With r2SCAN meta-GGA, we obtain for Ca3Pd4Si2 (C2/m) a spectral extent of optical hyperbolicity of 0.47 eV and a mean interband ε″ (800–2500 nm) of 28.
Calculations on ZrNi5 (P6/mmm) with r2SCAN meta-GGA yield a spectral extent of optical hyperbolicity of 0.00 eV and a mean interband ε″ (800–2500 nm) of 59.
Calculations on Pd₂Si (R3̄m) with r2SCAN meta-GGA yield a spectral extent of optical hyperbolicity of 0.00 eV and a mean interband ε″ (800–2500 nm) of 22.
Calculations on InNi₅Si (P4/mmm) with r2SCAN meta-GGA yield a spectral extent of optical hyperbolicity of 0.00 eV and a mean interband ε″ (800–2500 nm) of 48.